Formula; Space group; Theory; Result
Zn2SnSiO6; R3; DFT-r2SCAN; "volume of the unit cell (hexagonal axes) 293.8 Å³; number of atoms in the cell 30; volume per atom 9.794 Å³"
Sn2CdBi2; I4/mmm; DFT-HSE06; "volume of the unit cell 300.8 Å³; number of formula units Z 2"